* orthorhombic HfNiBi [Pmma]: r2SCAN, intrinsic part, bands filled at 300 K SHC for spin along the spin-current direction (r2SCAN) 119 ħ/e S/cm, spin Hall conductivity (r2SCAN) -1 ħ/e S/cm